{"formula": "rhombohedral MgSe (magnesium selenide)", "sg": "R3m", "case": "uniaxial [1-100] strain of +2%", "xc": "DFT (r2SCAN)", "mean atomic volume [A^3/atom]": 26.5}